compound, symmetry, case, functional, result
WGaBaO5, C2/c, -, r2SCAN+U, energy above the convex hull 92 meV/atom; crystallographic density Dx 6.80 g/cm3
Y2Ba2O5, C2/m, "H_i defect, defect formation energy minimized over growth conditions", r2SCAN with HSE06 band edges, E_form at the VBM (q = +1) -1.67 eV; E_form at the VBM (q = -1) 4.33 eV